{"compound": "tetragonal Sn4Mg3CaSr2", "space_group": "P-4m2, No. 115", "system": "119Sn Mössbauer parameters", "method": "DFT-r2SCAN", "mean isomer shift against CaSnO3 or SnO2 [mm/s]": 2.05}
{"compound": "trigonal Ni3Co4Ag", "space_group": "P3m1, No. 156", "system": "-2.25% (0001) biaxial strain, out-of-plane dimension fixed", "method": "EAM (force field)", "energy relative to the unstrained cell [meV/atom]": 14.47, "mean in-plane stress, positive in tension [GPa]": -9.268}
{"compound": "monoclinic Ge3As2P", "space_group": "C2/m, No. 12", "method": "DFT-HSE06", "calculated least direct gap [eV]": 1.11}
{"compound": "BaLaF5", "space_group": "P4/mmm", "method": "DFT-r2SCAN", "gap slope with pressure [meV/GPa]": 36.9, "calculated gap slope with log volume [eV]": -3.07, "calculated least direct gap slope with log volume [eV]": -3.31, "hydrostatic bulk modulus [GPa]": 83.3}
{"compound": "orthorhombic Al3FeSi2", "space_group": "Pbcn, No. 60", "method": "DFT-r2SCAN", "bulk modulus [GPa]": 126}
{"compound": "monoclinic HgAg2SiTeS3", "space_group": "Cm, No. 8", "system": "conduction-band electrons", "method": "r²SCAN+SOC", "remark": "The undoped crystal's own electrons and holes change the coefficient by 10 μV/K or more up to 10¹⁸ per cm³ at 600 K and up to 10¹⁹ at 900 K, and the second set's often at heavier doping and lower temperature too. Those values hang on the gap, and on giving electrons and holes the same relaxation time. r2SCAN usually makes a gap too narrow. HSE06 gives these bands a gap of 1.09 eV", "highest power factor over relaxation time (with a coefficient of at least 100 microvolt per K, 300 K) [×10¹⁰ W/(m K² s)]": 1.7, "highest power factor over relaxation time (with a coefficient of at least 100 microvolt per K, 600 K) [×10¹⁰ W/(m K² s)]": 6.6, "highest power factor over relaxation time (with a coefficient of at least 100 microvolt per K, 900 K) [×10¹⁰ W/(m K² s)]": 28}
{"compound": "Li3Ca2IrO6", "space_group": "C2/m", "method": "DFT-r2SCAN", "sizes of spin moments (with spin-orbit coupling, Ir) [μB]": 0.78, "net spin moment (with spin-orbit coupling) [μB per formula unit]": 1.82}
{"compound": "hexagonal ordered Ti0.75Hf0.25", "space_group": "P63/mmc, No. 194", "method": "optB88-vdW", "formation energy [eV/atom]": 0.02}
{"compound": "cubic AlZnCo2", "space_group": "Fm-3m, No. 225", "method": "DFT-r2SCAN", "volume [Å³/atom]": 11.5}
{"compound": "rock-salt burnt lime", "system": "Co replacing Ca (CoCa), at the chemical potential limit most favorable to the defect", "method": "r²SCAN with HSE06 band edges", "formation energy with Fermi level at valence band top (charge +3) [eV]": -1.31, "formation energy with Fermi level at valence band top (charge +2) [eV]": -1.33, "formation energy with Fermi level at valence band top (charge +1) [eV]": -0.80, "formation energy with Fermi level at valence band top (charge 0) [eV]": 0.92, "formation energy with Fermi level at valence band top (charge -1) [eV]": 4.45}
{"compound": "rhombohedral URbSeS", "space_group": "R3m, No. 160", "method": "DFT-HSE06", "calculated least direct gap [eV]": 0.65}
{"compound": "trigonal Bi2Mg2Sr", "space_group": "P-3m1, No. 164", "system": "conduction-band electrons", "method": "HSE06+SOC", "Seebeck coefficient at 900 K (doping 1e+18 per cm³) [μV/K]": -287, "Seebeck coefficient at 900 K (doping 1e+19 per cm³) [μV/K]": -408, "Seebeck coefficient at 900 K (doping 1e+20 per cm³) [μV/K]": -250, "Seebeck coefficient at 900 K (doping 1e+21 per cm³) [μV/K]": -99}